Computed values

Within PBEsol, BaSr3Se3Te in Pmmm is found to have a conventional cell volume of 261.7 Å³, a number of atoms in the cell of 8 and a volume per atom of 32.71 Å³.

Within r²SCAN, tetragonal Mg2TiO4 is found to have a conventional cell volume (28 atoms) of 300.2 Å³.